Calculated properties

## Mg2YSi2 (I4/mmm)
GGA-PBEsol results
unit cell volume (10 atoms): 197.3 Å³